Calculated properties

compound  space group  theory  lowest q = 0 optical phonon frequency ν_opt (minus sign if imaginary) [cm-1]
Mn4Co3Ni  P4/mmm  r2SCAN  114.9